Computed values

crystal & space group & case & method & remark & result & measured \\
\hline
AuOF & R-3, No. 148 & F(O) center & r2SCAN with HSE06 band edges & - & (1+/0) charge transition level above the VBM 1.87 eV; (1+/0) charge transition level below the CBM 1.36 eV; (0/1−) charge transition level above the VBM 2.82 eV; (0/1−) charge transition level below the CBM 0.41 eV & - \\
ordered inverse spinel magnesium gallate & P4122, No. 91 & Cl(O) center, on the 8d position, fractional coordinates 0.01, 0.26, 0.75 & HSE06 & further charges may be stable & (1+/0) charge transition level above the VBM 4.71 eV; (1+/0) charge transition level below the CBM 0.04 eV & - \\
zinc-blende gallium arsenide & F-43m, No. 216 & Sn(As) center & r2SCAN with HSE06 band edges & - & (1+/0) charge transition level above the VBM 0.00 eV; (1+/0) charge transition level below the CBM 1.35 eV; (0/1−) charge transition level above the VBM 0.42 eV; (0/1−) charge transition level below the CBM 0.93 eV & GaAs (F-43m): defect level below the conduction band 0.0058 eV (for Sn, donor), defect level above the valence band 171 meV (for Sn, acceptor on As site), defect level above the valence band 0.17 eV (for Sn, acceptor, on As site); GaAs (zincblende, F-43m): defect level below the conduction band 0.006 eV (for Sn, donor) \\
wurtzite beryllium selenide & P63mc, No. 186 & v(Be) center & HSE06 & - & (1−/2−) charge transition level above the VBM 1.12 eV; (1−/2−) charge transition level below the CBM 3.00 eV & - \\
orthorhombic silver sulphate & Fddd, No. 70 & F(O) center & HSE06 & - & (1+/1−) charge transition level above the VBM 2.01 eV; (1+/1−) charge transition level below the CBM 1.00 eV & - \\
ferroelectric orthorhombic zirconium dioxide & - & Ag(Zr) center & HSE06 & - & (2−/3−) charge transition level above the VBM 2.67 eV; (2−/3−) charge transition level below the CBM 2.84 eV & - \\
GaCdON & Pca21, No. 29 & Ga(Cd) center & r2SCAN with HSE06 band edges & - & (1+/0) charge transition level above the VBM 1.63 eV; (1+/0) charge transition level below the CBM 0.02 eV & - \\
K3AlAs2 & P-1 & K vacancy, site 2i at 0.22 0.58 0.26 & r2SCAN+rVV10 with HSE06 band edges & further charges may be stable & (0/1−) charge transition level above the VBM 0.38 eV; (0/1−) charge transition level below the CBM 0.78 eV & - \\
TaZnO3F & P-1, No. 2 & Ta(Zn) center & HSE06 & - & (0/1−) charge transition level above the VBM 5.02 eV; (0/1−) charge transition level below the CBM 0.96 eV & - \\
zinc-blende gallium phosphide & F-43m, No. 216 & Si(Ga)–v(P) center & HSE06 & Si_Ga–v_P can rearrange into a lower defect & (2+/0) charge transition level above the VBM 0.83 eV; (2+/0) charge transition level below the CBM 1.41 eV; (0/1−) charge transition level above the VBM 1.50 eV; (0/1−) charge transition level below the CBM 0.74 eV & - \\
zinc-blende ZnTe & - & Te(Zn) center & r2SCAN+rVV10 with HSE06 band edges & - & (2+/1+) charge transition level above the VBM 0.11 eV; (2+/1+) charge transition level below the CBM 2.21 eV; (1+/0) charge transition level above the VBM 0.66 eV; (1+/0) charge transition level below the CBM 1.66 eV; (0/1−) charge transition level above the VBM 1.22 eV; (0/1−) charge transition level below the CBM 1.10 eV & - \\
Rb2(C6HO4Cl2)2(C6H2O4Cl2)·6H2O & P-1, No. 2 & v(C) center, Wyck. 2i, x/a = 0.48, y/b = 0.1, z/c = 0.15 & r2SCAN+rVV10 with HSE06 band edges & - & (1+/0) charge transition level above the VBM 0.47 eV; (1+/0) charge transition level below the CBM 1.56 eV & - \\
pectolite (NaCa2Si3O9H) & - & Al(Si) center, Wyck. 2i, x/a = 0.15, y/b = 0.55, z/c = 0.78 & HSE06 & further charges may be stable & (0/1−) charge transition level above the VBM 1.08 eV; (0/1−) charge transition level below the CBM 5.68 eV & - \\
BaGeTeO6 & P312 & O vacancy & HSE06 & further charges may be stable & (2+/1+) charge transition level above the VBM 2.36 eV; (2+/1+) charge transition level below the CBM 2.67 eV; (1+/0) charge transition level above the VBM 2.39 eV; (1+/0) charge transition level below the CBM 2.64 eV & - \\
SrAs2O6 & P-31m, No. 162 & v(O) center & DD-RSH-CAM & - & (2+/1+) charge transition level above the VBM 4.81 eV; (2+/1+) charge transition level below the CBM 2.80 eV; (1+/0) charge transition level above the VBM 5.04 eV; (1+/0) charge transition level below the CBM 2.56 eV; (0/1−) charge transition level above the VBM 5.91 eV; (0/1−) charge transition level below the CBM 1.69 eV & - \\
CdMgTe2 & Pmn21, No. 31 & Li(Mg) center & r2SCAN+rVV10 with HSE06 band edges & further charges may be stable & (0/1−) charge transition level above the VBM 0.31 eV; (0/1−) charge transition level below the CBM 2.04 eV & - \\
SnZn2SiP4 & I-4, No. 82 & O(P) center & HSE06 & further charges may be stable & (1+/1−) charge transition level above the VBM 1.13 eV; (1+/1−) charge transition level below the CBM 0.82 eV & - \\
NaS2 & I-42d & Cl on S's site, site 16e at 0.03 0.25 0.3 & HSE06 & further charges may be stable & (0/1−) charge transition level above the VBM 1.35 eV; (0/1−) charge transition level below the CBM 1.74 eV & - \\
In7GaP8 & F-43m & Ga vacancy & HSE06 & further charges may be stable & (1+/3−) charge transition level above the VBM 1.09 eV; (1+/3−) charge transition level below the CBM 0.32 eV & - \\
dolomite-type CaSnB2O6 & - & Ca(Sn) center & HSE06 & further charges may be stable & (1−/2−) charge transition level above the VBM 1.68 eV; (1−/2−) charge transition level below the CBM 4.20 eV & - \\
layered monoclinic germanium disulfide & - & As(Ge) center, reduced coordinates (0.34, 0.5, 0.7), position 4e & HSE06 & - & (1+/0) charge transition level above the VBM 1.82 eV; (1+/0) charge transition level below the CBM 1.65 eV; (0/1−) charge transition level above the VBM 2.28 eV; (0/1−) charge transition level below the CBM 1.19 eV & - \\
tilasite (CaMgAsO4F) & - & Mn(Mg) center & r2SCAN with HSE06 band edges & - & (2+/1+) charge transition level above the VBM 1.84 eV; (2+/1+) charge transition level below the CBM 4.47 eV; (1+/0) charge transition level above the VBM 3.10 eV; (1+/0) charge transition level below the CBM 3.21 eV & - \\
V2O5 & Pnma & interstitial H & HSE06 & - & (1+/0) charge transition level above the VBM 2.71 eV; (1+/0) charge transition level below the CBM 0.85 eV & - \\
α-aluminum oxide & - & N(O)–Y(Al) center & r2SCAN & - & (1+/0) charge transition level above the VBM 0.84 eV; (0/1−) charge transition level above the VBM 2.57 eV & - \\